Computed values

Within DFT-HSE06, NaSi2P3 (No. 36) (temperature: 300) is found to have a lattice contribution to the thermal conductivity at 300 K, maximum over all directions (Boltzmann transport, HSE06) of 5.57 W/mK, a HSE06-BTE average κ_lat at 300 K with no isotope scattering of 4.73 W/mK, a Γ_4ph/Γ_total of heat-carrying modes (300 K, BTE, HSE06) of 15.7 %, a phonon mean free path at 50% cumulative lattice thermal conductivity at 300 K (BTE, HSE06) of 62.9 nm, a lattice thermal conductivity κa at 300 K (Boltzmann transport, HSE06 hybrid functional) of 3.87 W/mK and a HSE06 phonon thermal conductivity in the b direction at 300 K from Boltzmann transport theory of 5.57 W/mK.